Calculated properties

compound  space group  functional  result
tetragonal Ca2 Ni3 Pt1 Sb4  P-4m2  r2SCAN  bulk resistivity times mean free path along the axis where the product is largest 22.4 ×10⁻¹⁶ Ω m²
V12ZnGe3  Pmmm  r2SCAN  bulk resistivity times mean free path along the axis where the product is largest 24.0 ×10⁻¹⁶ Ω m²
Y2Nb4Al3C3  C2/c  r2SCAN  bulk resistivity times mean free path along the axis where the product is largest 36.8 ×10⁻¹⁶ Ω m²; spin polarization of the current 2 %
tetragonal Al3 La5  I4/mcm  r2SCAN  bulk resistivity times mean free path along the axis where the product is largest 31.7 ×10⁻¹⁶ Ω m²; spin polarization of the current 9 %